Calculated properties

Calculations on AgTe2 [P-421m] with r2SCAN meta-GGA yield a net moment of 0.0 μB/atom.
With GW (G₀W₀@PBE), we obtain for GeSi3 [P-4m2] a computed band gap of 0.9 eV.
With HSE06 hybrid DFT, we obtain for BaSrZr2O6 [Fm-3m] a computed least direct gap of 4.77 eV.
With DFT (PBE), we obtain for rock-salt YbTe a net moment of 0.0 μB/atom.
Calculations on 1T-SnS2 ((0001) biaxial strain, ε = +2%) with PBE+D3(BJ) yield a mean electron mass of 0.39 m_e.
With HSE06 hybrid DFT, we obtain for RbScOF2 [P4/mmm] a computed band gap of 5.4 eV.
With a learned potential, quasi-harmonic to first order, on a structure that the potential relaxed and DFT didn't, we obtain for NbNiB [Pnma] a mean linear thermal expansion at 300 K by a learned potential of 6.6 10⁻⁶/K, a mean linear thermal expansion from 300 to 1000 K by a learned potential of 7.7 10⁻⁶/K, a mean Grüneisen parameter at 300 K by a learned potential of 1.69, a thermal pressure coefficient at 300 K by a learned potential of 5.20 MPa/K, a thermal expansion along a at 300 K by a learned potential of 8.0 10⁻⁶/K and a thermal expansion along b at 300 K by a learned potential of 3.7 10⁻⁶/K.
With r2SCAN+rVV10, we obtain for RhOCl2 [Immm] an energy of formation of -0.7 eV/atom.